DFT results

| Compound | Space group | Method | Volume [Å³/atom] |
|---|---|---|---|
| AsO2F | #9 | r²SCAN+rVV10 | 10.5 |